First-principles data

We ran r²SCAN on Ba$_{3}$Au$_{4}$Sn$_{4}$ [No. 71] and found that its colour CIELAB (L*) is 76, its colour CIELAB (a*) is 2, its colour CIELAB (b*) is 10 and its colour CIELAB (C*) is 10.